## tetragonal CaSnAs in P4/nmm
r²SCAN+rVV10 results
unit cell volume (6 atoms): 160.4 Å³

## monoclinic PtGeSe$_{4}$ in C2/m
r²SCAN+rVV10 results
unit cell volume (12 atoms): 266.8 Å³